Simulation summary

| Formula | Symmetry | Theory | Result |
|---|---|---|---|
| cadmium metavanadate (CdV2O6) | Amm2 | PET-OMAD-S+D3(BJ) (machine-learned potential) | cell volume V (18 atoms) 300.0 Å³ |
| Zr3Ti3Sn2Pb | P-62m | DFT-PBEsol | volume of the unit cell 184.7 Å³; number of atoms in the cell 9 |
| SrMgC | Pnma | r2SCAN+rVV10 | conventional cell volume 235.9 Å³; number of formula units Z 4; volume per atom 19.66 Å³ |
| CuAsSeTe | R-3m | PET-OMat-S+D3(BJ) (machine-learned potential) | unit cell volume (hexagonal axes) 533.2 Å³; number of formula units Z 6 |
| Cs2NbBr2I4 | C2/m | PET-MAD-S 1.6 (machine-learned potential) | cell volume V 734.7 Å³; number of atoms in the cell 18 |
| dipotassium disilicate (K2Si2O5) | R32 | DFT-r2SCAN | unit-cell volume (hexagonal axes) 446.3 Å³; number of formula units Z 3 |
| MgLa2Al | Fm-3m | DFT-r2SCAN | volume of the conventional unit cell (Z = 4) 467.0 Å³ |
| K2UOSe3 | Immm | r2SCAN+rVV10 | unit cell volume (14 atoms) 388.4 Å³; volume per atom 27.74 Å³ |
| Ti3RhIr2 | Cmmm | DFT-r2SCAN | unit cell volume 355.4 Å³; number of formula units Z 4; volume per atom 14.81 Å³ |
| Fe2MnSi | Fm-3m | PBE0 | unit cell volume 205.8 Å³; number of formula units Z 4 |
| LiRuAl2 | Fm-3m | DFT (LDA) | unit cell volume (16 atoms) 207.9 Å³ |
| Tm2Cu2O5 | Pna2_1 | DFT-r2SCAN | volume of the unit cell 450.7 Å³; number of atoms in the cell 36; volume per atom 12.52 Å³ |
| TiNb2Ni2Ru | I4/mmm | BEEF-vdW | volume of the unit cell (Z = 4) 351.5 Å³; volume per atom 14.65 Å³ |
| Hf3Cu2Zn7 | R-3m | DFT-r2SCAN | volume of the unit cell (hexagonal axes, 36 atoms) 546.8 Å³ |
| Ba2OBr2 | Cmmm | MACE-MPA-0+D3(BJ) (machine-learned potential) | volume of the unit cell 307.3 Å³; number of formula units Z 2 |
| Mg2Pd3Ag2 | R-3m | DFT-r2SCAN | cell volume V (hexagonal axes, Z = 3) 357.2 Å³ |
| C15H12ClN3O | P-1 | r2SCAN+rVV10 | volume of the unit cell 611.8 Å³; number of atoms in the cell 64 |
| W5Pb | Cmmm | BEEF-vdW | conventional cell volume 207.6 Å³; number of atoms in the cell 12 |
| W3Ru3Cd | Cm | DFT-r2SCAN | unit cell volume (Z = 22) 2415 Å³; volume per atom 15.68 Å³ |
| 16H polytype of cadmium diiodide | P6_3mc | r2SCAN+rVV10 | volume of the conventional unit cell 861.1 Å³; number of atoms in the cell 24 |
| MnNiP | Pnma | PET-OMat-S (machine-learned potential) | conventional cell volume 136.1 Å³; number of atoms in the cell 12; volume per atom 11.34 Å³ |
| h-BC3 | P6_3/mmc | r2SCAN+rVV10 | cell volume V (16 atoms) 160.8 Å³; volume per atom 10.05 Å³ |
| LaCuBi2 | P4/nmm | DFT-r2SCAN | unit cell volume (Z = 2) 214.9 Å³; volume per atom 26.86 Å³ |
| La2Mn3Ni4Ga3 | P6/mmm | DFT-r2SCAN | conventional cell volume 199.9 Å³; number of atoms in the cell 12 |
| In2Al5Sb6As | R3m | DFT-r2SCAN | unit cell volume (hexagonal axes, 42 atoms) 1265 Å³ |
| SrSnS3 | P63/mmc | DFT-PBE | cell volume V (10 atoms) 255.3 Å³ |
| InAl2As3 | P3m1 | DFT-PBEsol | conventional cell volume (6 atoms) 147.6 Å³ |
| Sr7Bi16CuO48 | C2/m | DFT-HSE06 | conventional cell volume (144 atoms) 2239 Å³ |
| SrAgSn4 | P2_1/m | DFT-r2SCAN | unit cell volume (12 atoms) 328.6 Å³ |
| Nb2SnO6 | C2/c | DFT-r2SCAN | unit cell volume 468.9 Å³; number of formula units Z 4 |
| ScZr2N3 | Immm | DFT-r2SCAN | unit cell volume 141.7 Å³; number of atoms in the cell 12 |
| monoclinic InSe | C2/m | PBE+D3(BJ) | conventional cell volume (8 atoms) 207.1 Å³; volume per atom 25.89 Å³ |